DFT results

LDA predicts that a sheet of Hf3TiS4Se4 (space group Pm) (1 layer) has a surface electron affinity of 5.6 eV.
PBEsol predicts that a nanosheet of NiSe2 has an electron affinity of 4.8 eV.
HSE06 gives the (010) facet of layered perovskite Nb2O7Sr2 (space group Cmc2_1, #36) (outermost layer O, subsurface Sr, O and Nb, from the bulk band edges) a surface electron affinity of 3.4 eV.
r2SCAN+rVV10 gives the (1-11) facet of C20H24N2O14Rb2 (space group P-1, #2) (outermost layer H (out of HO2), subsurface O (out of HO), a half layer of H, HO, H (out of HO), 2 O (out of HO2) and H, from the bulk band edges) a surface electron affinity of 4.2 eV.
HSE06 gives the (11-20) surface of Al4B6O15 (space group R3) (ending in B over O, from the bulk band edges) a surface electron affinity of 2.0 eV.
HSE06 predicts that the (112) facet of O5Sr3Ti (space group I4/mcm, #140) (outermost layer a half layer of Sr4O2, subsurface 2 O, from the bulk band edges) has a surface electron affinity of -1.0 eV.
HSE06 predicts that a (110)-oriented film of Al2AsP (approx. thickness 8 Å, Sb instead of the outermost As) has an electron affinity of 4.1 eV.
r2SCAN+D3(BJ) gives a substitutional chlorine impurity at the iodine site (Cl_I) in a sheet of I2S2Zr (1 of 12 replaced) an electron affinity of 4.6 eV.